Calculations on tetragonal Ti-Co-Cu compound TiCo2Cu (P4/mmm) with LDA yield a cell volume (Z = 1) of 43.91 Å³ and a volume per atom of 10.98 Å³.

Calculations on MgPd3Te4 (P-3m1) with PBEsol yield a cell volume (8 atoms) of 176.7 Å³ and a volume per atom of 22.09 Å³.

With r2SCAN+U, we obtain for AlTi2O5 (Cmcm) a cell volume (32 atoms) of 349.1 Å³.

Calculations on trigonal GaAlAsSb (P3m1) with PBE yield a cell volume of 108.1 Å³ and a number of formula units Z of 1.

With MACE-MPA-0 (machine-learned potential), we obtain for hexagonal silver lithium copper sulfide AgLi2CuS2 (P-6m2) a cell volume of 100.4 Å³ and a number of atoms in the cell of 6.

With HSE06, we obtain for SrHfS3 (R-3) a cell volume (hexagonal axes) of 757.8 Å³, a number of atoms in the cell of 30 and a volume per atom of 25.26 Å³.

With PET-OMAD-S (machine-learned potential), we obtain for orthorhombic calcium lanthanum copper selenide Ca2LaCuSe4 (Cmmm) a cell volume (16 atoms) of 386.7 Å³.

With r2SCAN+rVV10, we obtain for Rb2BiSb (P212121) a cell volume (Z = 4) of 696.3 Å³.

Calculations on rhombohedral SiTiN2 (R-3m) with SevenNet-l3i5 (machine-learned potential) yield a cell volume (hexagonal axes) of 97.93 Å³ and a number of formula units Z of 3.

With r²SCAN, we obtain for trigonal Sr3Ga3SbSi2O14 (P321) a cell volume (23 atoms) of 302.7 Å³.

With HSE06, we obtain for monoclinic Eu-Ni-In compound EuNi2In2 (C2/m) a cell volume of 209.5 Å³, a number of formula units Z of 2 and a volume per atom of 20.95 Å³.

With r²SCAN, we obtain for orthorhombic Y-Ru-Ga compound YRuGa2 (Pnma) a cell volume of 296.2 Å³ and a number of atoms in the cell of 16.